DFT results

Formula  Space group  System  Functional  Remark  Result
WSi$_2$N$_4$/MoSeTe van der Waals heterostructure  -  -  r²SCAN+rVV10  -  interlayer binding energy 19.0 meV/Å²; d$_{int}$ 3.57 Å; interface dipole -0.144 eV
NiAs-type CoSb  P63/mmc  neutral Sb vacancy, Sb-rich  r2SCAN  ends as Co on Sb's site beside a vacancy of Co  defect formation energy without geometry optimisation 3.14 eV; total magnetic moment change ΔM 6.5 Bohr magnetons
Ca$_3$Mg$_2$  No. 127  -  r2SCAN  -  bulk modulus K 24 GPa
C$_{14}$H$_9$CuNO$_5$  No. 4  -  HSE06  -  theoretical E$_g$^dir 3.86 eV
WS$_2$/Mo$_{0.75}$W$_{0.25}$S$_2$ van der Waals heterostructure  -  -  r²SCAN+rVV10  -  interlayer binding energy 17.9 meV/Å²; d$_{int}$ 3.38 Å; interface dipole -0.0286 eV
Ti$_{0.62}$Nb$_{0.24}$Lu$_{0.14}$O$_{2.05}$ glass  -  -  r²SCAN+rVV10  a learned potential made the glass  density 4.90 g/cm^3
AlGaN$_2$(100) [Pmc2$_1$] [wurtzite (11-20)]/La$_2$Si$_2$O$_7$(011) [P2$_1$/c] stack  -  -  r²SCAN+rVV10  -  separation work 1.53 J/m²; smallest cross-interface atomic separation 1.87 Å; interface dipole 3.10 eV
2H-VSe$_2$  -  -  r²SCAN+rVV10  -  formation energy from the elements -0.9 eV/atom